DFT results

| Crystal | Symmetry | Theory | Remark | Result |
|---|---|---|---|---|
| zinc-blende cadmium(II) selenide | - | PBEsol | - | unit cell volume 225.9 Å³; number of atoms in the cell 8 |
| HfTiC | R3m | rev-vdW-DF2 | - | unit cell volume (hexagonal axes, Z = 3) 130.9 Å³ |
| Ti₆PdPt | Pm-3 | r²SCAN | - | conventional cell volume (Z = 1) 127.4 Å³ |
| EuAl₄ | I4/mmm | MACE-MPA-0 (machine-learned potential) | - | unit cell volume 208.8 Å³; number of formula units Z 2; volume per atom 20.88 Å³ |
| PtI₂Br | C2/c | HSE06 | - | conventional cell volume 1151 Å³; number of formula units Z 8 |
| TiGeO₄ | Pmmm | r²SCAN | - | volume of the unit cell 118.7 Å³; number of formula units Z 2 |
| SbO2 | Pna21 | PET-MAD (a learned potential that was trained on r²SCAN), at its own relaxed structure and not DFT's | - | cell volume V 313.2 Å³; number of atoms in the cell 24 |
| Sn₅Ge₆C | P3m1 | PBEsol | - | unit cell volume 309.6 Å³; number of atoms in the cell 12 |
| Ga₂TeS₂ | I4₁md | r²SCAN+rVV10 | - | unit cell volume 507.0 Å³; number of atoms in the cell 20 |
| In4TeSeS2 | P3m1 | PBE+D3(BJ) | - | unit cell volume 467.9 Å³; number of formula units Z 2 |
| CdHg₂S₃ | Cmc2₁ | r²SCAN+D4 | - | cell volume V (24 atoms) 612.7 Å³ |
| AuInTe₂ | Pccm | rVV10 | - | unit-cell volume 269.2 Å³; number of formula units Z 2 |
| Ba₃Zn₂Sn₄ | C2/m | r²SCAN | - | volume of the conventional unit cell 591.3 Å³; number of atoms in the cell 18 |
| ordered TiGe₀.₅Si₀.₅O₄ | C2 | rigid-ion Morse (force field) | doubtful | volume of the conventional unit cell 504.1 Å³; number of atoms in the cell 24 |
| V₂NbN₃ | P-62m | PBE | - | volume of the conventional unit cell (Z = 2) 122.9 Å³; volume per atom 10.24 Å³ |
| Ba₄GeBr₄ | C2/m | HSE06 | - | conventional cell volume 800.5 Å³; number of atoms in the cell 18; volume per atom 44.47 Å³ |